First-principles data

GaInCu2Te4 in I-42m, no. 121, conduction electrons by r²SCAN+SOC (remark: The undoped crystal's own electrons and holes change the coefficient by 10 μV/K or more up to 10¹⁸ per cm³ at 300 K, up to 10¹⁹ at 600 K and up to 10¹⁹ at 900 K, and the second set's often at heavier doping and lower temperature too. Those values hang on the gap, and on giving electrons and holes the same relaxation time. r2SCAN usually makes a gap too narrow. HSE06 gives these bands a gap of 0.62 eV) => (S²σ/τ)_max at T = 900 K subject to abs(S) ≥ 100 μV/K 22 ×10¹⁰ W/(m K² s)